First-principles data

When a neutral Pt vacancy in Sc2Pt3Si2 [Pbam] (site 2a at 0 0 0, Pt-rich) is calculated with DFT-r2SCAN, the unrelaxed defect formation energy is 3.27 eV and the change in total magnetic moment is 0.0 μ_B. When Sc₃Cu₂Al(101) surface [P4/mmm, No. 123] (9.2 Å slab) is calculated with WC, the mean density of states in a window of roughly ±0.2 eV centred on EF is 1.179 states/eV per atom. We ran DFT-HSE06 on Cs₄In₂SeCl₉ [Cm, No. 8] (near configuration) (remark: doubtful: it includes the strain energy of another functional's geometry) and found that its pair binding energy (negative = bound) is -2.913 eV. We ran r2SCAN+rVV10 on magnesium oxide(100) surface [Fm3̄m, No. 225] and found that its surface energy σ is 1.27 J/m2. In the lab, it shows a surface energy of 1.2 J/m² (periclase, single crystal, (100) face, 298 K, cleavage). We ran HSE06 + SOC on electrons in Ba2LaSbO6 [C2/m] and found that its S at carrier concentration 1e+18 cm⁻³ and T = 300 K is -451 μV/K, its S at carrier concentration 1e+19 cm⁻³ and T = 300 K is -261 μV/K, its S at carrier concentration 1e+20 cm⁻³ and T = 300 K is -110 μV/K and its S at carrier concentration 1e+21 cm⁻³ and T = 300 K is -40 μV/K. We ran DFT-r2SCAN on Zr2Ta3Mo [R-3m] and found that its reflectance dip wavelength is 720 nm and its reflectance R(λ_dip) is 56 %. We ran DFT-HSE06 on Li2Mn(CO3)2 [Fdd2] and found that its calculated minimum direct band gap is 5.44 eV, its mass per unit volume is 2.45 g/cm3 and its signed distance to the hull of all other phases (positive above) is 41 meV/atom. We ran r2SCAN+U on Cs₂HgPuBr₆ [Pmmn, No. 59] and found that its mean Cs Bader volume is 40.8 Å^3, its mean Hg Bader volume is 43.7 Å^3, its mean Pu Bader volume is 19.2 Å^3 and its mean Br Bader volume is 41.3 Å^3.